crystal, symmetry, system, method, remark, result
Ru2VO6, P-421m, -, r2SCAN, "doubtful: the cells may differ in a second way, such as a distortion that only some of them made, so their differences needn't come from the stated change", energy difference ΔE with respect to the P42/mnm ordered configuration -28.77 meV per atom
Zn2SSe, P3m1, +0.75% [0001] uniaxial strain, AM05, -, calculated band gap 1.61 eV